Crystal  Space group  Method  Result
Al4NP2Sb  P-4m2  SOGGA  lowest optical phonon frequency at Γ (imaginary shown as negative) 50.68 cm⁻¹
Ba3ZnO4  Amm2  DFT (r2SCAN)  formation energy -2.33 eV per atom
ZnIn2S4  I-42m  r²SCAN shifted to the HSE06 gap  theoretical offset of the absorption onset above the band gap 0.04 eV; E_onset (direct absorption, α = 10/μm) 3.70 eV; direct-transition absorption coefficient α(589 nm) 0.00 per μm; maximum theoretical PV efficiency for a 0.5-micrometer-thick absorber (direct absorption only) 10.8 %
Mo3Fe3C  Fd-3m  DFT (r2SCAN)  theoretical band-gap energy 0.00 eV
Sc5Mg2Ni2Pd  P4/mbm  DFT (r2SCAN)  formation energy -0.40 eV per atom
SnV2O5  C2/c  r²SCAN+U+rVV10  cell volume per atom 10.8 Å^3/atom
Cs3Rb3Au2Br4  C2/m  MACE-MPA-0 (machine-learned potential)  Hill-averaged shear modulus G_H 5.46 GPa; isotropic Young's modulus in the Voigt–Reuss–Hill (VRH) scheme 14.04 GPa; Γ-point frequency of the computational cell's topmost phonon branch 89.37 cm⁻¹; energy of mixing ΔE_mix (reference states: Rb3AuBr2 and Cs3AuBr2, both in space group Immm) 5.447 meV/atom; Poisson's ratio from the Hill-averaged bulk and shear moduli 0.286; longitudinal sound speed in the polycrystalline material 2.094 km/s
Ba8Bi3C6H6Te3I4F15  P3  rev-vdW-DF2  formation energy -2.16 eV per atom